| compound | space group | case | functional | magnetic moment [μB per atom] |
|---|---|---|---|---|
| Pt2Ni9Ge | I4/mmm | I4/mmm order with 56% unlike pairs | r2SCAN+rVV10 | 0.52 |
| Hf₃NiPdPtAlSnSb | Cm, monoclinic | - | DFT-r2SCAN | 0.00 |
| BaCu2F8 | I-4 | - | DFT-r2SCAN | 0.00 |
| K₂Tl₂Al₃Si₃O₁₂Cl | P23, cubic | - | DFT-r2SCAN | 0.00 |